DFT results

Calculations on Ag3SbCl2F6 (space group C2/m) with r²SCAN yield a ⟨q_Bader⟩(Ag) of 0.68 e, a ⟨q_Bader⟩(Sb) of 3.38 e, a ⟨q_Bader⟩(Cl) of -0.54 e and a ⟨q_Bader⟩(F) of -0.73 e. Calculations on C15H11Br2CuN2O (space group P-1, No. 2) with r²SCAN+rVV10 yield a ⟨q_Bader⟩(N) of -1.31 e, a ⟨q_Bader⟩(H) of 0.07 e, a ⟨q_Bader⟩(Cu) of 0.67 e, a ⟨q_Bader⟩(C) of 0.20 e, a ⟨q_Bader⟩(O) of -1.21 e and a ⟨q_Bader⟩(Br) of -0.31 e. With r²SCAN, we obtain for Ba4FeGa2S6F4 (space group Pnma) a ⟨q_Bader⟩(Ba) of 1.62 e, a ⟨q_Bader⟩(Fe) of 1.15 e, a ⟨q_Bader⟩(Ga) of 1.31 e, a ⟨q_Bader⟩(S) of -1.14 e and a ⟨q_Bader⟩(F) of -0.86 e. Calculations on Chevrel-phase LaMo6S8 with r²SCAN yield a ⟨q_Bader⟩(La) of 1.97 e, a ⟨q_Bader⟩(Mo) of 0.99 e and a ⟨q_Bader⟩(S) of -0.99 e. With r²SCAN, we obtain for Y2ZnGa3 (space group P3m1, No. 156) a ⟨q_Bader⟩(Y) of 1.59 e, a ⟨q_Bader⟩(Zn) of -0.61 e and a ⟨q_Bader⟩(Ga) of -0.85 e. With r²SCAN, we obtain for Ca3MoO6 (space group P21/c) a ⟨q_Bader⟩(Ca) of 1.59 e, a ⟨q_Bader⟩(Mo) of 2.89 e and a ⟨q_Bader⟩(O) of -1.28 e. Calculations on Ti6Ge2Si (space group P-62m, No. 189) with r²SCAN yield a ⟨q_Bader⟩(Ti) of 1.05 e, a ⟨q_Bader⟩(Ge) of -1.95 e and a ⟨q_Bader⟩(Si) of -2.41 e. With r²SCAN, we obtain for Cr4Al13Si4 (space group F-43m) a ⟨q_Bader⟩(Cr) of -1.60 e, a ⟨q_Bader⟩(Al) of 1.00 e and a ⟨q_Bader⟩(Si) of -1.66 e. With r²SCAN, we obtain for SrMgPt2Al2 (space group P-3m1) a ⟨q_Bader⟩(Sr) of 1.43 e, a ⟨q_Bader⟩(Mg) of 1.60 e, a ⟨q_Bader⟩(Pt) of -3.05 e and a ⟨q_Bader⟩(Al) of 1.54 e. With r²SCAN+rVV10, we obtain for Cs6HgS4 (space group P63mc) a ⟨q_Bader⟩(Cs) of 0.76 e, a ⟨q_Bader⟩(Hg) of 0.43 e and a ⟨q_Bader⟩(S) of -1.24 e. With r²SCAN+rVV10, we obtain for CH3NH3SnI3 (space group Pm, No. 6) a ⟨q_Bader⟩(N) of -1.11 e, a ⟨q_Bader⟩(H) of 0.27 e, a ⟨q_Bader⟩(Sn) of 0.96 e, a ⟨q_Bader⟩(C) of 0.24 e and a ⟨q_Bader⟩(I) of -0.58 e. With r²SCAN, we obtain for GdCu2Zn3 (space group P6/mmm, No. 191) a ⟨q_Bader⟩(Gd) of 1.52 e, a ⟨q_Bader⟩(Cu) of -0.45 e and a ⟨q_Bader⟩(Zn) of -0.21 e.